Computed values

compound & space group & theory & result \\
\hline
Ti3NbRh4 & Pmma & r²SCAN & unscreened free-carrier plasma energy ħω_p 3.82 eV; minimum principal-axis bare plasma energy ħω_p,min 3.58 eV; energy of the lowest plasmon mode 10.02 eV; negative of the ratio of the real to the imaginary part of the permittivity at 633 nm 0.09; opaque-surface solar absorptance α$_{sol}$ 39 %; visible transmittance T$_{vis}$ at a film thickness of 10 nm 22 % \\
Ba2PtGa3 & Fmmm & r²SCAN & unscreened free-carrier plasma energy ħω_p 3.58 eV; minimum principal-axis bare plasma energy ħω_p,min 1.61 eV; energy of the lowest plasmon mode 10.11 eV; negative of the ratio of the real to the imaginary part of the permittivity at 633 nm 0.81; opaque-surface solar absorptance α$_{sol}$ 43 % \\
BaPt$_4$B & P6/mmm, No. 191 & r²SCAN & unscreened free-carrier plasma energy ħω_p 3.34 eV; minimum principal-axis bare plasma energy ħω_p,min 2.52 eV; energy of the lowest plasmon mode 23.40 eV; opaque-surface solar absorptance α$_{sol}$ 44 %; visible transmittance T$_{vis}$ at a film thickness of 10 nm 23 %; width of the energy range where the principal components of Re ε differ in sign 0.00 eV \\
Sr2Pd4CuAs3 & P-4m2 & r²SCAN & unscreened free-carrier plasma energy ħω_p 4.00 eV; minimum principal-axis bare plasma energy ħω_p,min 3.06 eV; energy of the lowest plasmon mode 13.45 eV; negative of the ratio of the real to the imaginary part of the permittivity at 633 nm 0.13; opaque-surface solar absorptance α$_{sol}$ 46 %; visible transmittance T$_{vis}$ at a film thickness of 10 nm 40 % \\
Hf$_2$ZnGa & P4/mmm, No. 123 & r²SCAN & unscreened free-carrier plasma energy ħω_p 4.19 eV; minimum principal-axis bare plasma energy ħω_p,min 3.27 eV; energy of the lowest plasmon mode 16.57 eV; opaque-surface solar absorptance α$_{sol}$ 43 %; visible transmittance T$_{vis}$ at a film thickness of 10 nm 25 %; width of the energy range where the principal components of Re ε differ in sign 0.00 eV \\
Mg$_4$Cu$_3$ & I4/mmm, No. 139 & r²SCAN & unscreened free-carrier plasma energy ħω_p 7.32 eV; minimum principal-axis bare plasma energy ħω_p,min 7.04 eV; energy of the lowest plasmon mode 11.73 eV; negative of the ratio of the real to the imaginary part of the permittivity at 633 nm 1.2; opaque-surface solar absorptance α$_{sol}$ 21 %; visible transmittance T$_{vis}$ at a film thickness of 10 nm 22 % \\
BaSrPd$_4$Sn$_2$ & P-6m2, No. 187 & r²SCAN & unscreened free-carrier plasma energy ħω_p 5.64 eV; minimum principal-axis bare plasma energy ħω_p,min 1.50 eV; energy of the lowest plasmon mode 9.81 eV; negative of the ratio of the real to the imaginary part of the permittivity at 633 nm 0.44; opaque-surface solar absorptance α$_{sol}$ 39 %; visible transmittance T$_{vis}$ at a film thickness of 10 nm 51 % \\
Sr3Zn2Si2 & C2/m & r²SCAN & unscreened free-carrier plasma energy ħω_p 2.47 eV; minimum principal-axis bare plasma energy ħω_p,min 1.98 eV; energy of the lowest plasmon mode 11.53 eV; opaque-surface solar absorptance α$_{sol}$ 56 %; visible transmittance T$_{vis}$ at a film thickness of 10 nm 34 %; width of the energy range where the principal components of Re ε differ in sign 0.00 eV \\
Ca$_2$Pt$_4$ZnSn$_3$ & P-4m2, No. 115 & r²SCAN & unscreened free-carrier plasma energy ħω_p 4.59 eV; minimum principal-axis bare plasma energy ħω_p,min 3.20 eV; energy of the lowest plasmon mode 12.64 eV; negative of the ratio of the real to the imaginary part of the permittivity at 633 nm 0.97; opaque-surface solar absorptance α$_{sol}$ 35 %; visible transmittance T$_{vis}$ at a film thickness of 10 nm 42 % \\
La$_2$Bi$_2$O$_7$ & Fd-3m, No. 227 & r²SCAN & unscreened free-carrier plasma energy ħω_p 1.74 eV; energy of the lowest plasmon mode 0.94 eV; width of the transparency window above the plasmon 1.41 eV; opaque-surface solar absorptance α$_{sol}$ 80 %; visible transmittance T$_{vis}$ at a film thickness of 10 nm 85 %; average interband ε₂ between 800 and 2500 nm 0.27 \\
Ba$_2$ZnBi$_3$ & Pmm2, No. 25 & r²SCAN+rVV10 & unscreened free-carrier plasma energy ħω_p 2.88 eV; minimum principal-axis bare plasma energy ħω_p,min 2.01 eV; energy of the lowest plasmon mode 9.74 eV; opaque-surface solar absorptance α$_{sol}$ 55 %; visible transmittance T$_{vis}$ at a film thickness of 10 nm 31 %; width of the energy range where the principal components of Re ε differ in sign 0.00 eV \\
YHgTl & P-3m1 & r²SCAN & unscreened free-carrier plasma energy ħω_p 2.03 eV; minimum principal-axis bare plasma energy ħω_p,min 1.80 eV; energy of the lowest plasmon mode 11.43 eV; opaque-surface solar absorptance α$_{sol}$ 42 %; visible transmittance T$_{vis}$ at a film thickness of 10 nm 17 %; width of the energy range where the principal components of Re ε differ in sign 0.00 eV \\
LaYZn2In2 & P-3m1 & r²SCAN & unscreened free-carrier plasma energy ħω_p 3.44 eV; minimum principal-axis bare plasma energy ħω_p,min 2.26 eV; energy of the lowest plasmon mode 12.10 eV; opaque-surface solar absorptance α$_{sol}$ 46 %; visible transmittance T$_{vis}$ at a film thickness of 10 nm 30 %; width of the energy range where the principal components of Re ε differ in sign 0.00 eV \\
BaCaCuAl & R3m, No. 160 & r²SCAN+rVV10 & unscreened free-carrier plasma energy ħω_p 3.16 eV; minimum principal-axis bare plasma energy ħω_p,min 2.14 eV; energy of the lowest plasmon mode 8.83 eV; negative of the ratio of the real to the imaginary part of the permittivity at 633 nm 1.1; opaque-surface solar absorptance α$_{sol}$ 35 %; visible transmittance T$_{vis}$ at a film thickness of 10 nm 50 % \\
CaLaNiCu & Amm2, No. 38 & r²SCAN & unscreened free-carrier plasma energy ħω_p 3.61 eV; minimum principal-axis bare plasma energy ħω_p,min 2.77 eV; energy of the lowest plasmon mode 10.75 eV; negative of the ratio of the real to the imaginary part of the permittivity at 633 nm 0.24; opaque-surface solar absorptance α$_{sol}$ 40 %; visible transmittance T$_{vis}$ at a film thickness of 10 nm 29 % \\
PdAg$_7$ & Fm-3m, No. 225 & r²SCAN & unscreened free-carrier plasma energy ħω_p 6.65 eV; negative of the ratio of the real to the imaginary part of the permittivity at 633 nm 1.8; opaque-surface solar absorptance α$_{sol}$ 18 %; visible transmittance T$_{vis}$ at a film thickness of 10 nm 43 %; average interband ε₂ between 800 and 2500 nm 42 \\